formula & space group & functional & result \\
\hline
LiInO & P4/mmm & DFT (LDA) & volume of the unit cell (Z = 1) 37.84 Å³; volume per atom 12.61 Å³ \\
Pb2Si3C5 & R3m & PET-OMAD-S (machine-learned potential) & unit cell volume (hexagonal axes) 396.9 Å³; number of atoms in the cell 30 \\
RbMo3Se3 & P63/m & DFT-r2SCAN & conventional cell volume 345.9 Å³; number of formula units Z 2 \\
AlZn2AuTe4 & I-42m & rVV10 & cell volume V 490.9 Å³; number of formula units Z 2; volume per atom 30.68 Å³ \\